SG4 run on ordered Al₀.₅Ga₀.₅In₃N₃Sb (Cm, no. 8), on the lattice of AlGaIn6N6As2 finished: N(E) within ~0.4 eV of E_F = 0.163 states/eV per atom
r²SCAN run on GdRh₄B₄ (P4₂/nmc, no. 137), 155Gd Mössbauer spectrum finished: δ(Gd) relative to the SmPd₃ source = 0.51 mm/s, signed quadrupole coupling constant (QCC) of Gd = -5.14 mm/s, electric field gradient V_zz at Gd = -11.7 ×10²¹ V/m², quadrupole asymmetry parameter for gadolinium = 0.00
r²SCAN run on Sn₄SO₇ (R3, no. 146) finished: directionally averaged hole effective mass (harmonic mean) = 2.331 mₑ
r²SCAN run on MgB2N2 (R-3m), (10-14) surface finished: surface energy γ = 0.47 J m-2
r²SCAN run on Ga2Si2O7 (C2/c) finished: bulk modulus B_0 = 129 GPa
r²SCAN run on La2PtP2 (P63/mmc) finished: La 5d electron count per atom (filled states) = 1.9, occupied La 5d band center relative to the Fermi level = -3.01 eV, La 4f electron count per atom (filled states) = 0.2, occupied La 4f band center relative to the Fermi level = -2.04 eV, Pt 5d electron count per atom (filled states) = 8.9, occupied Pt 5d band center relative to the Fermi level = -3.63 eV
r2SCAN+rVV10 run on Ag₂CuPdBr₆ (P1, no. 1) finished: electron effective mass for density of states calculations = 7.0 mₑ, 300 K effective density of conduction-band states N_C = 4.6e+20 cm^-3, energy offset of the next same-spin conduction band = 0.58 eV, hole mass = 4.0 mₑ, density-of-states mass m_d* for holes = 6.6 mₑ, N_V (300 K) = 4.2e+20 cm^-3
PBEsol run on Ag2InGa (P4/mmm) finished: frequency of the lowest Γ-point optical mode (negative values denote imaginary frequencies) = 38.73 1/cm
r2SCAN+rVV10 run on ordered MoTe₀.₅Se₁.₅ (P6̄m2, no. 187), at 300 K finished: median mean free path (MFP) of heat-conducting phonons = 110 nm, median group speed of heat-conducting phonon modes = 2.7 km/s, median relaxation time of heat-carrying phonons = 30 ps
r²SCAN run on MnPd₆Cu₂ (C2/m, no. 12) finished: electric field gradient V_zz at Mn = -0.35 ×10²¹ V/m², quadrupole asymmetry parameter for manganese = 0.43, magnitude of the Mn quadrupole coupling constant = 2.80 MHz, position of the highest-frequency peak in the manganese NQR spectrum = 0.813 MHz, electric field gradient V_zz at Cu = 0.39 ×10²¹ V/m², quadrupole asymmetry parameter for copper = 0.72
TASK run on Hg3SnS4 (Pm-3m), on the lattice of Pb3SnS4 finished: N(E) within ~0.2 eV of E_F = 0.183 states/eV per atom
r²SCAN run on K₂Ga₂As₂O₇ (Imm2, no. 44) finished: formation energy relative to the convex hull = 23 meV per atom, cohesive energy = 4.36 eV per atom, density ρ = 3.40 g/cm³
r²SCAN run on HfAs₂O₇ (C2/c, no. 15) finished: E_g (r2SCAN, no SOC) = 4.74 eV
HSE06 run on wurtzite GaN (P63mc), P on N's site next to interstitial Li finished: complex binding energy (p-type limit, E_F = E_v, positive = bound) = 0.09 eV, complex binding energy (E_F = E_v + E_g/2, positive = bound) = 0.25 eV, complex binding energy (n-type limit, E_F = E_c, positive = bound) = 0.25 eV, complex binding energy (neutral pair from neutral constituents, positive = bound) = 0.25 eV
r2SCAN+rVV10 run on Rb₂AuIBr₆ (P2₁/c, no. 14) finished: formation energy relative to the convex hull = 9 meV per atom, cohesive energy = 2.52 eV per atom, density ρ = 4.57 g/cm³, formation energy E_f calculated with spin–orbit coupling (SOC) = -0.940 eV per atom
r²SCAN run on RbGdP₄O₁₂ (P2₁/c, no. 14) finished: shortest P–O distance = 1.49 Å, shortest Gd–O distance = 2.32 Å, shortest Rb–O distance = 2.90 Å
r²SCAN run on MgCuGa (Pnma, no. 62) finished: reflectance trough wavelength = 550 nm, R at the reflectance dip = 65 %
r2SCAN+rVV10 run on Ta₂VTe₆ (C2/m, no. 12) finished: tantalum 5d density of states at the Fermi energy per eV per tantalum atom = 0.36, vanadium 3d density of states at the Fermi energy per eV per vanadium atom = 0.21, tellurium 5s density of states at the Fermi energy per eV per tellurium atom = 0.005, tellurium 5p density of states at the Fermi energy per eV per tellurium atom = 0.15
r²SCAN run on SrZnB2O5 (C2), at 600 K finished: percentage ratio of third-order to harmonic forces under classical thermal sampling = 20, 100 × τ_4ph⁻¹/τ_total⁻¹ for heat-carrying modes = 29, Wigner coherence term as a percentage of total κ_L = 28
r2SCAN+rVV10 run on ScSb₃S₆ (Pnma, no. 62) finished: cell volume per atom = 23.6 Å^3/atom
r2SCAN+rVV10 run on Ba₃AgPuS₆ (R3̄c, no. 167) finished: formation energy relative to the convex hull = 41 meV per atom, cohesive energy = 4.76 eV per atom, density ρ = 5.36 g/cm³, formation energy E_f calculated with spin–orbit coupling (SOC) = -1.872 eV per atom
r2SCAN + SOC run on kesterite Cu₂ZnSnSe₄ (remark: The undoped crystal's own electrons and holes change the coefficient by 10 μV/K or more up to 10¹⁹ per cm³ at 300 K, up to 10²⁰ at 600 K and up to 10²⁰ at 900 K, and the second set's often at heavier doping and lower temperature too. Those values, of which some even have their sign reversed, hang on the gap, and on giving electrons and holes the same relaxation time. r2SCAN usually makes a gap too narrow. HSE06 gives these bands a gap of 0.75 eV) finished: undoped electrical conductivity over relaxation time at 300 K = 0.28 ×10¹⁸ per Ω m s, undoped electrical conductivity over relaxation time at 600 K = 1.1 ×10¹⁸ per Ω m s, undoped electrical conductivity over relaxation time at 900 K = 2.4 ×10¹⁸ per Ω m s
r²SCAN run on double perovskite LiSr₂ReO₆ (I4/m, no. 87) finished: high-frequency dielectric constant = 4.35, ionic dielectric constant = 17.4, index of refraction (n) = 2.08, birefringence = 0.007, below-gap reflectance = 0.124, optical polarizability = 15.3 Å³ per formula unit
r2SCAN+D3(BJ) run on HfPtSe3Te (P3m1), -0.75% biaxial strain in the (0001) plane finished: lattice constant a = 3.772 Å, cell parameter along the c axis = 12.05 Å, density ρ = 8.253 g/cm³, mean nearest-neighbor separation = 2.622 Å, shortest Pt–X distance (X in the first shell) = 2.551 Å, largest Pt–ligand distance in the first coordination shell = 2.618 Å
r2SCAN+U run on Mg₁₄MnFeO₁₆ (Pmmm, no. 47) finished: formation energy relative to the convex hull = 13 meV per atom, density ρ = 3.86 g/cm³
r²SCAN run on Cu₂ZnF₈ (P4/mcc, no. 124) finished: formation energy relative to the convex hull = 125 meV per atom, cohesive energy = 3.27 eV per atom, density ρ = 4.42 g/cm³
r²SCAN run on InTaS₂ (P6̄m2, no. 187) finished: In 5s electron count per atom (filled states) = 1.3, occupied In 5s band center relative to the Fermi level = -4.69 eV, In 5p electron count per atom (filled states) = 1.6, Ta 5d electron count per atom (filled states) = 4.0, S 3p electron count per atom (filled states) = 4.4, occupied S 3p band center relative to the Fermi level = -3.99 eV
HSE06 run on Cs2La2ZnCdTe6 (Amm2) (remark: doubtful: it includes the strain energy of another functional's geometry) finished: excess enthalpy over a mechanical mixture of Cmcm CsLaCdTe₃ and Cmcm CsLaZnTe₃ = 0.304 meV per atom
r²SCAN run on perovskite BiRhO₃, (0 1 1) face, top layer half a plane of Rh, then O and Bi, from the bulk band edges finished: valence band maximum below the vacuum level = 4.30 eV
r2SCAN0 run on Ca₃Al₂Si₃O₁₂ (Ia3̄d, no. 230) finished: high-frequency dielectric constant = 2.88, minimum optical phonon frequency at q = 0 = 158 1/cm, highest zone-centre vibrational frequency including the LO shift = 1040 1/cm
r²SCAN run on Co₂Al₃ (I4/mmm, no. 139) (remark: the magnetic order is undecided) finished: magnetic moment = 0.00 Bohr magnetons per atom
r2SCAN with HSE06 band edges run on Cd₂ZnS₃ (Imm2, no. 44), Ni on the Zn site (Ni_Zn) finished: ε(+1/0) − E_v = 0.31 eV, E_c − ε(+1/0) = 2.06 eV, ε(0/-1) − E_v = 2.21 eV, E_c − ε(0/-1) = 0.16 eV